| compound | symmetry | theory | result |
|---|---|---|---|
| RuO(SO₄) | C2/c | r²SCAN | electron effective mass along c 0.28 m₀; m_e* (⊥ bc) 12 m₀; electron effective mass along the b axis 19 m₀ |
| Ag6Zn3F14 | P3 | r²SCAN | m_n* parallel to the (001) plane 9.4 m₀ |
| C₉H₁₂BrNO₃S | P1̄ | r²SCAN+rVV10 | effective electron mass at 19° to the [110] direction 5.5 m₀; effective electron mass at 20° to the [11̄1̄] direction 7.0 m₀; effective electron mass at 8° to the [101] direction 33 m₀ |
| ordered Ba₀.₂₅Ca₀.₇₅S | P4/mmm | r²SCAN+rVV10 | m_n* parallel to the (001) plane 0.33 m₀; electron effective mass along c 1.8 m₀ |
| Na₃I₂Br | Immm | r²SCAN+rVV10 | electron effective mass along the b axis 0.30 m₀; electron effective mass along c 0.30 m₀; electron effective mass along the a axis 0.31 m₀ |
| BaPdPuS₃ (barium palladium plutonium sulfide) | P2₁/m | r²SCAN | electron effective mass along the b axis 12 m₀; electron effective mass m_e* at 18° from a 20 m₀; m_e* (18° from c*) 31 m₀ |
| Ra(OH)Br·2H2O | P4/nmm | r²SCAN+rVV10 | m_n* parallel to the (001) plane 0.36 m₀; electron effective mass along c 0.37 m₀ |
| Li₂CaGeSe₄ | I4̄2m | r²SCAN | m_n* parallel to the (001) plane 0.43 m₀; electron effective mass along c 0.36 m₀ |
| GaAl₂Te₃ (gallium aluminum telluride) | C2/m | r²SCAN+rVV10 | m_e* (15° from c*) 0.26 m₀; electron effective mass m_e* at 15° from a 0.49 m₀; electron effective mass along the b axis 0.80 m₀ |
| Ba₅Re₃O₁₅F | P6₃cm | r²SCAN | m_n* parallel to the (001) plane 16 m₀; electron effective mass along c 42 m₀ |
| KCdMnBr₅ (potassium cadmium manganese bromide) | C2/c | r²SCAN+U+rVV10 | effective electron mass at 13° to the [101̄] direction 0.41 m₀; electron effective mass along the b axis 0.56 m₀; effective electron mass at 17° to the [101] direction 0.58 m₀ |
| BaCaZnP₂ (barium calcium zinc phosphide) | Cmc2₁ | r²SCAN+rVV10 | electron effective mass along the a axis 0.16 m₀; electron effective mass along c 0.70 m₀; electron effective mass along the b axis 1.0 m₀ |
| K2AmCl8 | C2/m | r²SCAN+rVV10 | electron effective mass along the b axis 30 m₀ |
| CsUBS₄ | P2₁/m | r²SCAN | electron effective mass along the a axis 2.9 m₀; electron effective mass along the b axis 4.2 m₀ |
| Tl₃CeBi₂S₆ (thallium cerium bismuth sulfide) | C2/m | r²SCAN+rVV10 | effective electron mass at 6° to the [101̄] direction 0.17 m₀; electron effective mass along the b axis 0.39 m₀; effective electron mass at 11° to the [101] direction 0.42 m₀ |
| PNH₂F₂ | P2₁/c | r²SCAN+rVV10 | electron effective mass along a direction 16° from [001] 1.0 m₀; effective mass of electrons at an angle of 16° to the normal of the (100) plane 1.5 m₀; electron effective mass along the b axis 3.1 m₀ |